First-principles data

| formula | symmetry | method | result |
|---|---|---|---|
| orthorhombic Mg-In-Ga compound Mg₂InGa₆ | Immm | r²SCAN | E_hull 47 meV/atom; cohesive energy E_c 2.60 eV atom⁻¹; DOS at E_F 0.31 per eV per atom; Sommerfeld constant without mass enhancement 6.57 mJ/(mol K²); volumetric mass density 5.40 g cm⁻³ |
| orthorhombic Pt-Zn compound PtZn₂ | Cmcm | r²SCAN | E_hull 0.0 meV/atom; cohesive energy E_c 3.39 eV atom⁻¹; DOS at E_F 0.21 per eV per atom; Sommerfeld constant without mass enhancement 1.50 mJ/(mol K²); volumetric mass density 12.78 g cm⁻³; DFT+SOC formation energy -0.489 eV atom⁻¹ |
| monoclinic silver cobalt vanadium telluride Ag₂CoV₂Te₆ | C2/m | r2SCAN+rVV10 | E_hull 132 meV/atom; cohesive energy E_c 3.51 eV atom⁻¹; DOS at E_F 0.31 per eV per atom; Sommerfeld constant without mass enhancement 8.0 mJ/(mol K²); volumetric mass density 6.65 g cm⁻³; DFT+SOC formation energy -0.213 eV atom⁻¹ |
| cubic Eu-Hg compound EuHg | Pm3̄m | r²SCAN | E_hull 0.0 meV/atom; cohesive energy E_c 1.95 eV atom⁻¹; DOS at E_F 0.69 per eV per atom; Sommerfeld constant without mass enhancement 3.22 mJ/(mol K²); volumetric mass density 10.19 g cm⁻³; DFT+SOC formation energy -0.689 eV atom⁻¹ |
| rhombohedral lanthanum gold aluminum germanide La₂AuAl₆Ge₄ | R3̄m | r²SCAN | E_hull 0.0 meV/atom; cohesive energy E_c 4.27 eV atom⁻¹; DOS at E_F 0.25 per eV per atom; Sommerfeld constant without mass enhancement 7.7 mJ/(mol K²); volumetric mass density 5.52 g cm⁻³; DFT+SOC formation energy -0.560 eV atom⁻¹ |
| tetragonal manganese rhodium tin boride Mn₂Rh₅SnB₂ | P4/mbm | r²SCAN | E_hull 0.0 meV/atom; cohesive energy E_c 5.45 eV atom⁻¹; DOS at E_F 0.19 per eV per atom; Sommerfeld constant without mass enhancement 4.6 mJ/(mol K²); volumetric mass density 9.57 g cm⁻³; DFT+SOC formation energy -0.515 eV atom⁻¹ |
| hexagonal Ti-Bi compound Ti₇Bi₂ | P6̄2m | r²SCAN | E_hull 90 meV/atom; cohesive energy E_c 4.23 eV atom⁻¹; DOS at E_F 0.76 per eV per atom; Sommerfeld constant without mass enhancement 16.11 mJ/(mol K²); volumetric mass density 7.18 g cm⁻³; DFT+SOC formation energy -0.057 eV atom⁻¹ |
| orthorhombic Co-Ni compound CoNi | Pmma | r²SCAN | E_hull 0.0 meV/atom; cohesive energy E_c 4.71 eV atom⁻¹; DOS at E_F 0.55 per eV per atom; Sommerfeld constant without mass enhancement 2.58 mJ/(mol K²); volumetric mass density 9.19 g cm⁻³ |